Computed values

At the revPBE+D3(BJ) level, ordered Cd0.5Hg0.5S0.5Se0.5 (space group R3m, #160) shows a cell volume (hexagonal axes, 12 atoms) of 324.7 Å³ and a volume per atom of 27.06 Å³. At the r²SCAN+U level, Fe4 Mn2 O9 (space group C2/c, #15) shows a cell volume (60 atoms) of 610.2 Å³. According to r²SCAN+U, Fe1 O11 P3 Si1 (space group R-3c, #167) has a cell volume (hexagonal axes, 192 atoms) of 2356 Å³ and a volume per atom of 12.27 Å³. According to PET-OMAD-S (machine-learned potential), Hf1 Se4 Zr1 (space group I-4m2, #119) has a cell volume of 299.0 Å³ and a number of formula units Z of 2. At the HSE06 hybrid DFT level, As2 La1 Ru2 (space group I4/mmm, #139) shows a cell volume (10 atoms) of 183.6 Å³. At the CHGNet 0.3.0 (machine-learned potential) level, double perovskite NaLa2TaO6 shows a cell volume of 284.7 Å³ and a number of atoms in the cell of 20. According to r2SCAN meta-GGA, LiLa2NbO6 (space group R3) (remark: doubtful) has a cell volume (hexagonal axes) of 378.1 Å³, a number of formula units Z of 3 and a volume per atom of 12.60 Å³. According to r²SCANh, Sc24In7GaS48 (space group R3) has a cell volume (hexagonal axes) of 5102 Å³ and a number of formula units Z of 3. According to r2SCAN meta-GGA, Ca1 K2 O4 Ti1 (space group Pmn21, #31) has a cell volume (Z = 2) of 295.7 Å³. According to r²SCAN+rVV10, Ag2 Cd1 Sn1 Te4 (space group I-42m, #121) has a cell volume of 533.9 Å³ and a number of atoms in the cell of 16. At the MS2 level, Bi2WO6 (bismuth tungstate) (space group Pca21, #29) shows a cell volume (Z = 4) of 493.6 Å³. According to DFT (PBEsol), N1 Ta1 W1 (space group P31m, #157) has a cell volume of 113.5 Å³ and a number of atoms in the cell of 9.